DFT results

Cs3Fe2S4 (space group No. 62) by DFT-HSE06 => theoretical band-gap energy 2.71 eV
PdPtZn (space group No. 6) by DFT-r2SCAN => theoretical band-gap energy 0.00 eV
BaRh (space group No. 62) by DFT-r2SCAN => cell volume per atom 30.1 Å³ per atom
TiV2O7 (space group Pa-3), Mn on V's site by the study of a defect (r2SCAN, against HSE06's band edges) => ΔE_f of the defect at midgap under optimal growth conditions for its formation 1.71 eV